First-principles data

Ga3 Ge4 Te4 Tl1 (Cm) by PBE+D3(BJ) → volume of the conventional unit cell 686.0 Å³, number of atoms in the cell 24
Al15 Lu17 O48 (P-1) by DFT (r2SCAN) → volume of the conventional unit cell (Z = 1) 810.4 Å³, volume per atom 10.13 Å³
InThF7 (Pmmm) by hybrid DFT (HSE06) → volume of the conventional unit cell (9 atoms) 154.4 Å³
O6 Pb1 Ru1 Sr2 (I4/m) by DFT (PBE) → volume of the conventional unit cell (Z = 2) 295.3 Å³
Ag2 Ge1 S3 (Cmc2_1) by BEEF-vdW → volume of the conventional unit cell 571.0 Å³, number of formula units Z 4
Hg2PoSe (Pmmn) by r2SCAN+rVV10 → volume of the conventional unit cell 259.3 Å³, number of formula units Z 2
N8 Si5 Sn1 (R-3m) by PET-OMat-S (machine-learned potential) → volume of the conventional unit cell (hexagonal axes) 389.2 Å³, number of formula units Z 3
nickel monophosphide (Pbca) by DFT (r2SCAN) → volume of the conventional unit cell 200.0 Å³, number of atoms in the cell 16, volume per atom 12.50 Å³
Ge3As4 (P-43m) by DFT (PBE) → volume of the conventional unit cell (Z = 1) 168.5 Å³, volume per atom 24.07 Å³
barium tellurite (P2_1/m) by PBE0 → volume of the conventional unit cell 188.4 Å³, number of formula units Z 2
PdIn (P213) by DFT (PBEsol) → volume of the conventional unit cell 140.1 Å³, number of atoms in the cell 8
O8 Ti1 V3 (Cm) by DFT (r2SCAN) → volume of the conventional unit cell (Z = 2) 273.8 Å³, volume per atom 11.41 Å³
C4H6N2S2Pb (Pmmn) by rVV10 → volume of the conventional unit cell 426.6 Å³, number of formula units Z 2
LuSc2Co4Pd2In3 (Immm) by DFT (r2SCAN) → volume of the conventional unit cell 396.2 Å³, number of formula units Z 2
Al1 Ga1 S2 Se1 (Cm) by DFT (LDA) → volume of the conventional unit cell (10 atoms) 216.1 Å³
Ge3Si7 (Imm2) by DFT (PBE) → volume of the conventional unit cell (20 atoms) 426.4 Å³
Bi1 K1 Mg2 Se1 (P2_1/c) by r2SCAN+rVV10 → volume of the conventional unit cell 605.2 Å³, number of atoms in the cell 20
Ag2 Ga1 Sb1 Se4 (C2) by SevenNet-l3i5 (machine-learned potential) → volume of the conventional unit cell 459.0 Å³, number of formula units Z 2
Bi2 Fe1 K1 O6 (R3) by hybrid DFT (HSE06) → volume of the conventional unit cell (hexagonal axes, Z = 3) 403.8 Å³
CaCd2O3 (Cmmm) by hybrid DFT (HSE06) → volume of the conventional unit cell (Z = 2) 182.3 Å³
Bi1 Sb1 Se3 (R3m) by PBE+D3(BJ) → volume of the conventional unit cell (hexagonal axes, Z = 3) 406.7 Å³
Br2 Ge1 I2 Rb2 (I4/mmm) by vdW-DF3-opt2 → volume of the conventional unit cell (Z = 2) 537.0 Å³
tetragonal silver gallium sulfide by vdW-DF2 → volume of the conventional unit cell 389.6 Å³, number of atoms in the cell 16, volume per atom 24.35 Å³
Au1 In2 Ni2 (P3m1) by PET-OMat-S (machine-learned potential) → volume of the conventional unit cell 87.14 Å³, number of formula units Z 1